Calculated properties

When Co8FeS8 (space group Fm-3m) is calculated with r2SCAN meta-GGA, the ΔHf is -0.42 eV per atom.
We ran r2SCAN meta-GGA on AuMg5 (space group Cmmm, no. 65) and found that its ΔHf is -0.21 eV per atom.
We ran r2SCAN meta-GGA on Ca2PdPt4Ge3 (space group P-4m2) and found that its average volume of calcium atoms by Bader partitioning is 13.1 Å3, its average volume of palladium atoms by Bader partitioning is 18.3 Å3, its average volume of platinum atoms by Bader partitioning is 23.0 Å3 and its average volume of germanium atoms by Bader partitioning is 16.1 Å3.
We ran r2SCAN+rVV10 on BN (0001) (layered boron nitride structure) with a Sn (100) overlayer (remark: this method failed its lab check) and found that its work of separation W_sep is 0.34 J m⁻², its effective work of adhesion min(W_sep, 2γ_metal) is 0.34 J m⁻² and its wetting angle is 115 °. When Sn on BN (cubic) is measured, the work of adhesion is 0.115 J/m² (1373 K, liquid metal, in vacuum, contact angle).